Computed values

[vdW-DF] HfMo2O8 (space group P-3m1) (remark: doubtful: it relaxed to a cell whose proportions differ from the given one's by over 8%): conventional cell volume (11 atoms) = 178.8 Å³
[r²SCAN] hexagonal Ti3Ni2Zn3 (space group #189): unit cell volume (Z = 1) = 114.1 Å³
[GGA-PBE] rhombohedral LiNbWO6 (space group #146): unit cell volume (hexagonal axes) = 327.6 Å³, number of atoms in the cell = 27
[GFN1-xTB (tight binding)] orthorhombic GaAl3P3N (space group #38): cell volume V = 312.5 Å³, number of formula units Z = 2
[PET-OMat-S (machine-learned potential)] orthorhombic niobium(V) oxide (Nb2O5) (space group #59): unit cell volume = 205.8 Å³, number of formula units Z = 2, volume per atom = 14.70 Å³
[r2SCAN+U] tetragonal Li2CoF4 (space group #139): cell volume (14 atoms) = 140.1 Å³
[SevenNet-l3i5+D3(BJ) (machine-learned potential)] monoclinic La2Sc2N3F3 (space group #6): volume of the conventional unit cell (10 atoms) = 149.2 Å³
[SevenNet-0 (machine-learned potential)] monoclinic Sn4GeCSi10 (space group #8): cell volume V (Z = 2) = 708.5 Å³
[r2SCAN+rVV10] monoclinic gallium(II) telluride (GaTe) (space group #12): unit cell volume = 257.2 Å³, number of atoms in the cell = 8, volume per atom = 32.15 Å³
[r²SCAN] monoclinic germanium phosphide: volume of the unit cell = 546.7 Å³, number of atoms in the cell = 24
[r²SCAN] KRbBr2F2 (space group I4mm): cell volume V (12 atoms) = 304.3 Å³
[r²SCAN] orthorhombic strontium tetraborate (SrB4O7) (space group #31): unit cell volume (Z = 2) = 201.1 Å³, volume per atom = 8.380 Å³